First-principles data

Compound, Symmetry, Case, Functional, Remark, Result, experiment
LaRh (010) grown on ZrCoBi (100), -, -, r2SCAN+rVV10, -, shortest distance across 2.60 Å; interface dipole -0.76 eV, -
Pd₂La₂O₅, P4₂/m, -, r2SCAN+D3(BJ)-ATM, -, static dielectric constant 17.3, -
bixbyite In₂O₃, Ia3̄, indium-site hafnium next to oxygen-site fluorine, HSE06, -, net spin moment (charge +2) 0 μB, -
CoTi₂, Cmcm, -, r2SCAN, -, mean spins within spheres (Co) 1.34 μB, -
Fm-3m Rh(111) on R-3c GaF3(01-12), -, -, r2SCAN+rVV10 with HSE06 band edges, this method failed a lab check: a barrier's change between two metals on one substrate, electron barrier 0.49 eV; hole barrier 7.27 eV, -
Pt₂MoGeSi₂, Pmc2₁, -, r2SCAN, -, bulk modulus 198 GPa, -
cubic ZnS, -, (111)-plane biaxial strain: -1%, r2SCAN, -, lattice constant a 5.362 Å; density 4.198 g/cm³; mean distance to the nearest neighbour 2.320 Å; shortest distance from S to its first shell of neighbours 2.320 Å; longest distance from S to its first shell of neighbours 2.328 Å; strain normal to the (111) plane 0.629 %, "unstrained ZnS (cubic, F-43m): a = 5.409 Å; unstrained ZnS (sphalerite, F-43m): density 4.079 g/cm³"
NiPS₃, C2/m, -, r2SCAN+rVV10, -, "rms displacement at 298 K (S, a) 0.085 Å; rms displacement at 298 K (S, b) 0.085 Å; rms displacement at 298 K (S, c) 0.106 Å", -